First-principles data

La2 N1 P1 (P4/nmm, no. 129) by SevenNet-0 (machine-learned potential) -> conventional cell volume 190.4 Å³, number of formula units Z 2
Al1 Au1 Te2 (P3m1, no. 156) by optB88-vdW -> volume of the unit cell 130.8 Å³, number of formula units Z 1